Crystal; Symmetry; Functional; Volume [Å³/atom]
PdS2Cl6; P-1; rev-vdW-DF2; 25.2
Cu8Fe2O5(PO4)4; C2; r²SCAN+U; 11.8
Rh3Sn; I4/mmm; PBEsol; 14.9
SrSbS3; C2/m; r²SCAN+rVV10; 26.9
CrCoAl5; P4/mmm; r²SCAN; 14.8
RbW30Mo12Bi4; P4/mmm; r²SCAN; 17.9
RbKSnSe2S; P-1; r²SCAN+rVV10; 32.8
Y3Pd3Al8; C2/m; r²SCAN; 18.4